DFT results

## Sr2Zr7O16(01-12) [R-3, No. 148], half a layer of ZrO2 termination above O, from the bulk band edges
DFT (r2SCAN) results
surface electron affinity: 1.9 eV

## In2TeSe4(101) [I4/m, No. 87], Se termination above In, from the bulk band edges
hybrid DFT (HSE06) results
surface electron affinity: 4.1 eV

## YbCeSe3(110) [Cmcm, No. 63], 7.6 Å film
hybrid DFT (HSE06) results
remark: doubtful: this k-mesh is coarse for a metal
surface electron affinity: 4.5 eV

## CuTi2O5(100) [C2/c, No. 15], CuO termination above O, from the bulk band edges
DFT (r2SCAN) results
surface electron affinity: 5.0 eV

## In2SiF6 [Fmmm], (010) surface, ending in 2 F over In2SiF2, from the bulk band edges
hybrid DFT (HSE06) results
surface electron affinity: 3.5 eV

## Mg4MnO5 [C2/m], (201) surface, ending in half a plane of O over Mg and O, from the bulk band edges
hybrid DFT (HSE06) results
surface electron affinity: 0.6 eV

## RuSi2(001) [Cmce, No. 64], half a layer of Si termination above 2 Ru, from the bulk band edges
hybrid DFT (HSE06) results
surface electron affinity: 3.3 eV

## LaGaTiO5 [C2/c], (110) surface, ending in O over LaGaO, from the bulk band edges
DFT (r2SCAN) results
surface electron affinity: 3.5 eV

## SnVO(PO4) [P-1, No. 2], (001) surface plane, SnO termination above O, from the bulk band edges
r2SCAN+U results
surface electron affinity: 3.7 eV

## HfVO4(110) [I41md, No. 109], O termination above O and HfV, from the bulk band edges
hybrid DFT (HSE06) results
surface electron affinity: 4.9 eV

## SrLa2Ta2N6 [I4/mmm], (101) surface, ending in TaN over N, from the bulk band edges
hybrid DFT (HSE06) results
surface electron affinity: 3.0 eV